Computed values

Within vdW-DF-cx, CdI2-type silicon(IV) sulfide (P3̄m1) is found to have a magnetic moment per formula unit of 0.00 μB.